{"compound": "LiAgPd2F8", "space_group": "Cmmm", "method": "DFT-r2SCAN", "occupation n_4d per Ag atom": 9.7, "normalized first moment of the occupied Ag 4d projected density of states about the VBM [eV]": -1.31, "occupation n_4d per Pd atom": 8.0, "normalized first moment of the occupied Pd 4d projected density of states about the VBM [eV]": -3.31, "occupation n_2p per F atom": 5.6, "normalized first moment of the occupied F 2p projected density of states about the VBM [eV]": -4.58}
{"compound": "trigonal AcSnSbO6", "space_group": "P-31c", "method": "DFT-r2SCAN", "occupation n_2p per O atom": 5.0, "normalized first moment of the occupied O 2p projected density of states about the VBM [eV]": -1.75}